First-principles data

* WAcO4F (C2/m, no. 12): DFT (r2SCAN) nearest neighbours (W–O) 1.76 Å, nearest neighbours (Ac–F) 2.43 Å
* Np2YRb3S6 (C2/m, no. 12): r2SCAN+rVV10 nearest neighbours (Y–S) 2.77 Å, nearest neighbours (Np–S) 2.83 Å, nearest neighbours (Rb–S) 3.31 Å
* Ga5CoMg (P4/mmm, no. 123): DFT (r2SCAN) nearest neighbours (Co–Ga) 2.44 Å, nearest neighbours (Ga–Ga) 2.59 Å, nearest neighbours (Mg–Ga) 2.87 Å
* CrVC (P21212, no. 18): DFT (r2SCAN) nearest neighbours (Cr–C) 1.95 Å, nearest neighbours (V–C) 1.99 Å
* Na2BaAu4 (I4/mmm): DFT (r2SCAN) nearest neighbours (Na–Na) 2.75 Å, nearest neighbours (Au–Au) 2.97 Å, nearest neighbours (Ba–Au) 3.31 Å
* Ga2Zn3Mg (Immm, no. 71): DFT (r2SCAN) nearest neighbours (Zn–Ga) 2.49 Å, nearest neighbours (Zn–Zn) 2.50 Å, nearest neighbours (Mg–Zn) 2.88 Å
* MgBiO3 (R-3, no. 148): DFT (r2SCAN) nearest neighbours (Mg–O) 2.03 Å, nearest neighbours (Bi–O) 2.12 Å
* AuPt3Sc2Si4 (P-4m2, no. 115): DFT (r2SCAN) nearest neighbours (Pt–Si) 2.32 Å, nearest neighbours (Au–Si) 2.49 Å, nearest neighbours (Sc–Si) 3.08 Å
* WMnYRbO6 (P21, no. 4): r2SCAN+U nearest neighbours (W–O) 1.79 Å, nearest neighbours (Mn–O) 2.04 Å, nearest neighbours (Y–O) 2.23 Å, nearest neighbours (Rb–O) 2.77 Å
* Pd2Co (I4/mmm, no. 139): DFT (r2SCAN) nearest neighbours (Co–Pd) 2.62 Å
* Mg4Ca3SrSi8O24 (P2, no. 3): DFT (r2SCAN) nearest neighbours (Si–O) 1.59 Å, nearest neighbours (Mg–O) 2.04 Å, nearest neighbours (Ca–O) 2.34 Å, nearest neighbours (Sr–O) 2.46 Å
* Y3CoC4 (Immm): DFT (r2SCAN) nearest neighbours (C–C) 1.41 Å, nearest neighbours (Co–C) 2.32 Å, nearest neighbours (Y–C) 2.54 Å